Simulation summary

According to r²SCAN with the coupling to phonons, the Sr-Pr-Ir compound SrPrIr4 (No. 216) has a linear specific heat coefficient at the r2SCAN level of 54.44 mJ/(mol K²). According to r²SCAN with the coupling to phonons, Mo3As2Te2 (No. 160) has a linear specific heat coefficient at the r2SCAN level of 15.16 mJ/(mol K²). According to r²SCAN with the coupling to phonons, the Ni-Pd-Sn compound NiPdSn2 (No. 26) has a linear specific heat coefficient at the r2SCAN level of 3.28 mJ/(mol K²). At the r²SCAN with the coupling to phonons level, Zr2O3 (zirconium oxide) (No. 115) shows a linear specific heat coefficient at the r2SCAN level of 2.15 mJ/(mol K²). At the r²SCAN with the coupling to phonons level, the Ba-Zn-Sn compound BaZnSn3 (No. 107) shows a linear specific heat coefficient at the r2SCAN level of 6.20 mJ/(mol K²). According to r²SCAN with the coupling to phonons, Y4AsTe3 (Cmmm) has a linear specific heat coefficient at the r2SCAN level of 10.78 mJ/(mol K²). At the r²SCAN with the coupling to phonons level, Tb5SbTe5 (No. 12) shows a linear specific heat coefficient at the r2SCAN level of 10.05 mJ/(mol K²). According to r²SCAN with the coupling to phonons, NiPd3Si4 (nickel palladium silicide) (No. 11) has a linear specific heat coefficient at the r2SCAN level of 6.65 mJ/(mol K²).